Simulation summary

At the CHGNet 0.3.0 (machine-learned potential) level, Cu<sub>2</sub>GeS<sub>3</sub> (Imm2) ([001] axis strained by +2.4%, remaining dimensions unchanged) shows a lowest optical-branch frequency at the BZ center (negative for an imaginary mode) of 42.60 cm-1.
At the r2SCAN level, Tl<sub>2</sub>PaOs<sub>3</sub>O<sub>12</sub> (R-3m) shows a minimum osmium–oxygen bond distance d<sub>min</sub> of 1.87 angstrom, a minimum protactinium–oxygen bond distance d<sub>min</sub> of 2.17 angstrom and a minimum thallium–oxygen bond distance d<sub>min</sub> of 2.74 angstrom.
At the HSE06 level, C<sub>8</sub>H<sub>16</sub>CuN<sub>8</sub>Pt (P-1) shows a calculated E<sub>g</sub>^dir of 4.14 eV and a calculated fundamental gap including spin–orbit effects of 3.93 eV.
At the r2SCAN level, Ca<sub>2</sub>NiCuAs<sub>2</sub> (P-6m2) shows an interband ε<sub>2</sub> at 0.5 eV of 12, an interband ε<sub>2</sub> at 0.75 eV of 24, an interband ε<sub>2</sub> at 1 eV of 3.6, an interband ε<sub>2</sub> at 1.25 eV of 8.6, an interband ε<sub>2</sub> at 1.5 eV of 7.5 and an interband ε<sub>2</sub> at 2 eV of 7.7.
According to r2SCAN+rVV10, C<sub>7</sub>H<sub>13</sub>BF<sub>3</sub>N (P2<sub>1</sub>/m) has a linear pressure coefficient of E<sub>g</sub> of 201 meV/GPa, a calculated V(dE_g/dV) of -2.61 eV, a calculated rate of change of the minimum vertical gap with the natural logarithm of volume of -2.81 eV and a bulk modulus B of 13.0 GPa.
At the r2SCAN with HSE06 band edges level, a film of Y<sub>2</sub>Au on AlGaAs<sub>2</sub>(001) (remark: this method failed its lab check) shows an n-type Schottky barrier height of 0.43 eV and a p-type Schottky barrier height of 1.31 eV.
According to diffusion Monte Carlo on cohesion (with LDA's fixed nodes, against r2SCAN+rVV10), MgBeTe2 (I-42d) has a diffusion Monte Carlo correction to the cohesive energy of -0.15 eV/atom.
At the r2SCAN+rVV10 level, Rb<sub>4</sub>AgI<sub>2</sub>Br (P2/m) shows a Br 4p orbital occupancy per atom of 5.8 and a centre of gravity of the occupied Br 4p states with respect to the top of the valence band of -2.69 eV.
According to r2SCAN, AgInTiS<sub>3</sub>(011) surface (Cmcm) (top layer S, then S and In) has a work function of 5.38 eV.
At the r2SCAN level, Bi<sub>2</sub>ZrO<sub>5</sub> (Cmc2<sub>1</sub>) shows a lowest optical-branch frequency at the BZ center (negative for an imaginary mode) of 49.54 cm-1.
According to r2SCAN, Sc4NiCu2Ga (R-3m) has a calculated energy band gap of 0.00 eV.
At the SevenNet-0 (machine-learned potential) level, Ag3Al (P63/mmc) shows an E<sub>form</sub> of -0.08 eV/atom.